First-principles data

When Ba₂CuNiO₄ (C2/m) is calculated with TASK (remark: another spin order may be lower), the net moment per formula unit is 1.00 μB.

When Mn₂FeAl₅ (Amm2) is calculated with r2SCAN (remark: another spin order may be lower), the net moment per formula unit is 7.15 μB.

When CaYSi₂ (Cmcm) is calculated with r2SCAN, the net moment per formula unit is 0.00 μB.

When CeOF (cerium oxide fluoride) (P4/nmm) is calculated with PBEsol, the net moment per formula unit is 0.82 μB.

When CsMn₆Ni₄As₂ (I4/mmm) is calculated with r2SCAN (remark: the magnetic order is undecided), the net moment per formula unit is 25.60 μB.

When RuNiAg (Fmm2) is calculated with PBEsol (remark: another spin order may be lower), the net moment per formula unit is 1.12 μB.

We ran HSE06 on Ca2Hf7O16 (R-3) and found that its net moment per formula unit is 0.00 μB.

We ran r²SCAN+rVV10 on Sc3Ge2SbTe8 (Cm) and found that its net moment per formula unit is 0.00 μB.